Calculated properties

Compound & Space group & Functional & Theoretical least direct gap [eV] & Theoretical band gap with spin-orbit coupling [eV] \\
\hline
C$_{15}$H$_{15}$N$_{3}$O$_{3}$S & P$\bar{1}$ & DFT-HSE06 & 4.19 & 4.15 \\